compound	space group	case	functional	remark	result
ordered SrSe$_{0.75}$S$_{0.25}$	P4/mmm	H interstitial (H$_\text{i}$)	r2SCAN+rVV10 with HSE06 band edges	-	transition level above valence band (+1/-1) 1.83 eV; transition level below conduction band (+1/-1) 1.27 eV
ordered Cd$_{0.5}$Zn$_{0.5}$Se	Cm	vanadium atom occupying a Zn lattice site, site 2a at 0.49 0 0.48	r2SCAN+rVV10 with HSE06 band edges	-	transition level above valence band (+1/0) 1.29 eV; transition level below conduction band (+1/0) 0.56 eV
barium yttrium aluminum selenide Ba$_{2}$YAlSe$_{5}$	P-1	La atom occupying a Ba lattice site (LaBa), site 2i at 0.13 0.48 0.29	HSE06	-	transition level above valence band (+1/0) 2.48 eV; transition level below conduction band (+1/0) 0.05 eV
Ge	-	vacancy–Li complex (V$_\text{Ge}$–Li$_\text{i}$)	r2SCAN	the atom fills the vacancy	transition level above valence band (-1/-2) 0.22 eV; transition level above valence band (-2/-3) 0.35 eV
Ba3(AsO4)2	R-3m	interstitial O	DD-RSH-CAM	-	transition level above valence band (-1/-2) 4.62 eV; transition level below conduction band (-1/-2) 3.69 eV
beta-WSi$_{2}$	-	In atom occupying a Si lattice site (InSi)	r2SCAN with HSE06 band edges	-	transition level above valence band (0/-1) 0.00 eV; transition level below conduction band (0/-1) 0.44 eV
Zn2VN3	Cmc21	interstitial H	HSE06	-	transition level above valence band (+1/0) 2.18 eV; transition level below conduction band (+1/0) 0.17 eV
chalcopyrite LiAlTe$_{2}$	-	Al on the Li site (AlLi)	r2SCAN+rVV10 with HSE06 band edges	-	transition level above valence band (+2/+1) 1.75 eV; transition level below conduction band (+2/+1) 1.33 eV; transition level above valence band (+1/0) 1.76 eV; transition level below conduction band (+1/0) 1.32 eV; transition level above valence band (0/-1) 2.86 eV; transition level below conduction band (0/-1) 0.22 eV